Simulation summary

Within r2SCAN, ZnSr2SbN in P21/m, #11 is found to have an rms displacement of N along one axis at 0 K of 6.5 pm, an rms displacement of N along one axis at room temperature of 10.2 pm, an rms displacement of Zn along one axis at 0 K of 4.5 pm, an rms displacement of Zn along one axis at room temperature of 9.9 pm, an rms displacement of Sr along one axis at 0 K of 4.3 pm and an rms displacement of Sr along one axis at room temperature of 9.6 pm.
Within r2SCAN, cristobalite SiO2 in P41212, #92 is found to have an rms displacement of O along one axis at 0 K of 6.3 pm, an rms displacement of O along one axis at room temperature of 12.8 pm, an rms displacement of Si along one axis at 0 K of 4.4 pm and an rms displacement of Si along one axis at room temperature of 9.0 pm.